Simulation summary

compound & symmetry & system & functional & remark & formation energy with the Fermi level at midgap [eV] \\
\hline
Si2(CN2)N2 & Aea2 & interstitial H, in the growth that favours it most & r2SCAN with HSE06 band edges & - & 1.68 \\
21R-CSi & R3m & Al_Si, lattice site 3a (0 0 0.24), growth environment most favourable for its incorporation & r2SCAN with HSE06 band edges & further charges may be stable & 0.79 \\
pyrite-type RuSe2 & - & N_Se, in the growth limit that most favours this defect & r2SCAN with HSE06 band edges & further charges may be stable & 3.44 \\
cubic F6GaK2Li & Fm-3m & Si_Ga, in the growth limit that most favours this defect & r2SCAN with HSE06 band edges & further charges may be stable & -1.13 \\
tetragonal BeSe4Zn3 & I-42m & V_Be, in the growth limit that most favours this defect & r2SCAN with HSE06 band edges & - & 0.60 \\
antifluorite Na2S & Fm-3m & F on S's site, in the growth that favours it most & r2SCAN with HSE06 band edges & - & 0.20 \\
SrLaGaO4 & I4mm & La on Sr's site, in the growth that favours it most & r2SCAN with HSE06 band edges & further charges may be stable & -0.76 \\
tetragonal Cu2Se4SnZn & I-42m & Al_Sn, in the growth limit that most favours this defect & r2SCAN with HSE06 band edges & - & 0.39 \\
monoclinic Mg3Se2Te & Cc & Se_i, in the growth limit that most favours this defect & r2SCAN+rVV10 with HSE06 band edges & - & 2.32 \\
zinc-blende CdTe & - & Ti_i, in the growth limit that most favours this defect & r2SCAN+rVV10 with HSE06 band edges & further charges may be stable & 1.63 \\
triclinic Hf3O12Y4 & P-1 & V_O, Wyckoff 2i, x = 0.33, y = 0.42, z = 0.53, growth conditions giving the defect its lowest formation energy & r2SCAN with HSE06 band edges & further charges may be stable & -0.88 \\
rhombohedral InPSZn & R3m & V_P, in the growth limit that most favours this defect & r2SCAN with HSE06 band edges & further charges may be stable & 1.56 \\
monoclinic O8P2SnSr & C2/c & H_i, in the growth limit that most favours this defect & r2SCAN with HSE06 band edges & - & 0.87 \\
orthorhombic AsCdPSi & I212121 & Li_Cd, in the growth limit that most favours this defect & r2SCAN with HSE06 band edges & - & 0.13 \\
monoclinic CaGa3LaS7 & P21 & N_S, lattice site 2a (0.3 0.62 0.73), growth environment most favourable for its incorporation & r2SCAN with HSE06 band edges & further charges may be stable & 1.02 \\
Ba2Sn3O8 & C2/m & Ba vacancy, in the growth that favours it most & r2SCAN with HSE06 band edges & - & 3.14 \\
cubic ordered In0.25Al0.75As & P-43m & Mg_In, in the growth limit that most favours this defect & r2SCAN with HSE06 band edges & - & 0.21 \\
Ca3O12Te2Zn3 garnet & - & La_Ca, in the growth limit that most favours this defect & r2SCAN with HSE06 band edges & - & -0.66 \\
ZnSnP14 & Pnma & C on P's site, site 8d at 0.02 0.58 0.85, in the growth that favours it most & r2SCAN with HSE06 band edges & - & 1.86 \\
orthorhombic Er2HfS5 & Pnma & V_Hf, in the growth limit that most favours this defect & r2SCAN with HSE06 band edges & further charges may be stable & 2.92 \\
orthorhombic AgVO3·H2O & Pnma & Vac_Ag, in the growth limit that most favours this defect & r2SCAN+rVV10 with HSE06 band edges & further charges may be stable & 0.59 \\
CoGeTe & Pbca & N on Te's site, in the growth that favours it most & r2SCAN with HSE06 band edges & - & 4.54 \\
tetragonal CaCuFS & P4/nmm & Mg_Cu, in the growth limit that most favours this defect & r2SCAN with HSE06 band edges & further charges may be stable & 2.13 \\
wurtzite MgTe & - & V_Te, in the growth limit that most favours this defect & r2SCAN+rVV10 with HSE06 band edges & further charges may be stable & 1.98 \\